[PET-OMAD-S (machine-learned potential)] C1 N2 Ti3 [I4/mmm]: volume of the unit cell (12 atoms) = 113.5 Å³
[r²SCAN+U] F6 Mo1 Na3 [P2₁/c]: unit cell volume (20 atoms) = 262.4 Å³
[PBE] B2 Ir2 Th1 [Fddd]: unit cell volume = 609.2 Å³, number of atoms in the cell = 40
[r2SCAN] Tl2HfO3 [Pnma]: conventional cell volume = 428.2 Å³, number of formula units Z = 4